{"formula": "cubic ScSe (100) deposited on tetragonal Cu2CdGeSe4 (001)", "xc": "r2SCAN+rVV10", "remark": "this method failed a lab check: work of separation", "work per unit area to separate the interface into two free surfaces [J/m^2]": 0.73}
{"formula": "tetragonal BaLa2MnSe5", "sg": "I4/mcm", "xc": "r2SCAN+rVV10", "electric field gradient (EFG) Vzz at barium nuclei [×10²¹ V/m²]": -2.37, "η of the EFG at Ba": 0.00, "modulus of the barium nuclear quadrupole coupling e²Qq/h [MHz]": 13.5, "highest-frequency Ba NQR line [MHz]": 6.76, "electric field gradient (EFG) Vzz at lanthanum nuclei [×10²¹ V/m²]": -3.61, "η of the EFG at La": 0.31}